Computed values

Within r2SCAN, NiPSe in Pmn21 is found to have a bare Drude plasma energy of 4.28 eV, a minimum unscreened ħω_p over polarizations of 4.11 eV, a lowest volume plasmon energy E_p of 21.13 eV, a solar energy absorption of an opaque layer of 48 %, a visible light transmittance of a 10 nm film of 24 % and a spectral extent of optical hyperbolicity of 0.00 eV.
Within r2SCAN+U, Ca3VO4 in Pm-3m is found to have a net magnetization of 0.00 μB per atom.
CaPdZnAl in R3m was studied in r2SCAN, where its visible light transmittance of a 10 nm film equals 53 %, its spectral extent of optical hyperbolicity equals 0.00 eV and its average interband dielectric loss factor ε″ over the 800–2500 nm band equals 19.
V2Se3 in P1 was studied in r2SCAN, where its net magnetization equals 0.80 μB per atom.